Fe₃ReNb₃ in #191 was studied in r2SCAN, where its largest atomic moment equals 2.44 μB, its magnetisation equals 0.00 T, its size of the spin polarisation at Fermi level equals 0.0 % and its lead of parallel spins over the best other order equals -40 meV per magnetic atom.
Within r2SCAN, W2CoNiSi2 in C2/m is found to have a largest atomic moment of 0.42 μB, a magnetisation of 0.08 T, a size of the spin polarisation at Fermi level of 13 % and a lead of parallel spins over the best other order of 0.0 meV per magnetic atom.